Simulation summary

Formula; Symmetry; Method; Bulk modulus [GPa]; experiment
C16 Zr2Ni; I4/mcm; optB88-vdW; 123; bulk modulus 119 GPa (CuAl2 (C16) type, extrapolated to 0 K)
La2YScBi4; P2/m; r2SCAN+rVV10; 57; -
CaPdIn; Pnma; r2SCAN; 68; -
SnNbS2; R-3m; r2SCAN+rVV10; 73; -